First-principles data

[r²SCAN] Cs2TaVN4 (F-43m): volume of the conventional unit cell = 634.9 Å³, number of atoms in the cell = 32, volume per atom = 19.84 Å³
[PW91] Sr2PbTiO6 (P4/mmm): volume of the conventional unit cell (10 atoms) = 141.5 Å³, volume per atom = 14.15 Å³